Computed values

At the DFT-r2SCAN level, YPt4GaAl2 (space group R-3m) shows an abs. cross section per particle volume (small sphere in water, 400–700 nm) of 22 μm²/μm³ and an abs. cross section per particle volume (small sphere in water, 700–1350 nm) of 3.9 μm²/μm³.
According to r2SCAN+rVV10, C12H15NO (space group P21) has an electric field gradient (EFG) V_zz at oxygen nuclei of -16.7 ×10²¹ V/m², an asymmetry parameter of the electric field gradient at O of 0.29, a magnitude of C_Q(O) of 10.3 MHz, a position of the highest-frequency peak in the oxygen NQR spectrum of 3.06 MHz, an electric field gradient (EFG) V_zz at nitrogen nuclei of -7.97 ×10²¹ V/m² and an asymmetry parameter of the electric field gradient at N of 0.06.